DFT results

With GGA-PBEsol, we obtain for CaSb$_2$S$_3$O in Cm a mean distance from the Sb site to its 6 nearest neighbours of 2.722 Å.